Calculated properties

orthorhombic Zn3S2Se (Imm2, no. 44); PET-MAD-S 1.6 (machine-learned potential); unit cell volume 247.0 Å³; number of formula units Z 2
tetragonal SnMn3N (P-4m2, no. 115); MACE-MPA-0 (machine-learned potential); conventional cell volume (5 atoms) 62.38 Å³; volume per atom 12.48 Å³
cubic Ag2Pd6B (Fm-3m, no. 225); BEEF-vdW; unit cell volume 558.8 Å³; number of atoms in the cell 36
monoclinic MoTiZr2Si8 (P2, no. 3); SevenNet-0 (machine-learned potential); unit-cell volume 182.0 Å³; number of atoms in the cell 12
orthorhombic Mg2GeTe4 (Pnma, no. 62); r²SCAN; unit cell volume (28 atoms) 862.7 Å³
orthorhombic GaAgY3 (Cmcm, no. 63); r²SCAN; cell volume 511.6 Å³; number of atoms in the cell 20; volume per atom 25.58 Å³
orthorhombic ZrGe3 (Pmma, no. 51); r²SCAN; cell volume 171.3 Å³; number of formula units Z 2
orthorhombic lanthanum disulphide (Pma2, no. 28); mBEEF; volume of the unit cell (12 atoms) 278.5 Å³
trigonal SrGeV2O8 (P-3, no. 147); PET-OMat-S (machine-learned potential); unit cell volume (12 atoms) 177.7 Å³
Ti2CN (R-3m); PBEsol; unit cell volume (hexagonal axes, Z = 3) 115.1 Å³
Li2CeNpF8 (I-4); r2SCAN+U; unit-cell volume (24 atoms) 322.1 Å³
tetragonal PbCu2MgTe4 (I-4, no. 82); PET-MAD-S 1.6 (machine-learned potential); cell volume V 496.0 Å³; number of formula units Z 2; volume per atom 31.00 Å³